Calculated properties

According to PET-MAD-S 1.6 (machine-learned potential), TlAuSe (Cmcm) has a unit cell volume of 352.7 Å³ and a number of formula units Z of 4. At the DFT-r2SCAN level, SbSeO (I4/mmm) shows a unit cell volume (Z = 4) of 230.7 Å³ and a volume per atom of 19.22 Å³. According to DFT-r2SCAN, RbNa3Ga4H4 (Pm) (remark: doubtful) has a unit cell volume (12 atoms) of 238.1 Å³ and a volume per atom of 19.85 Å³. According to rigid-ion Morse (force field), GeZrO4 (Cmmm) has a unit cell volume of 132.7 Å³ and a number of formula units Z of 2. According to vdW-DF3-opt2, MgZn3Te4 (P-43m) has a unit cell volume (8 atoms) of 238.8 Å³. At the PET-OMat-S (machine-learned potential) level, InSb-IV (Cmcm) shows a unit cell volume (Z = 12) of 706.5 Å³. According to r2SCAN+rVV10, C18H9BBrF2N3 (P-1) has a unit cell volume (Z = 2) of 708.6 Å³. At the DFT-r2SCAN level, RuGaAl (P4/nmm) shows a unit cell volume of 83.04 Å³, a number of atoms in the cell of 6 and a volume per atom of 13.84 Å³. According to PET-OMat-S (machine-learned potential), Pb3SSeTe (P3m1) (remark: doubtful: it relaxed to a cell whose proportions differ from the given one's by over 8%) has a unit cell volume of 241.1 Å³ and a number of formula units Z of 1. According to DFT-r2SCAN, In2Al3As5 (R-3m) has a unit cell volume (hexagonal axes, 30 atoms) of 603.6 Å³ and a volume per atom of 20.12 Å³. According to r2SCAN+rVV10, SrGa2S4 (Cccm) has a unit cell volume (28 atoms) of 654.9 Å³. According to DFT-PBEsol, InGa2AlN2P2 (Pm) has a unit cell volume of 130.2 Å³ and a number of formula units Z of 1. According to SevenNet-l3i5 (machine-learned potential), MgInCH (P4/mmm) has a unit cell volume (Z = 1) of 51.02 Å³. At the r2SCAN+rVV10 level, K2PbCuCl6 (P21/c) shows a unit cell volume of 525.8 Å³, a number of atoms in the cell of 20 and a volume per atom of 26.29 Å³. At the rVV10 level, MoS3 (Pnma) shows a unit cell volume of 395.1 Å³ and a number of atoms in the cell of 16. According to DFT-PBEsol, MnO (P63mc) has a unit cell volume of 106.4 Å³ and a number of atoms in the cell of 8.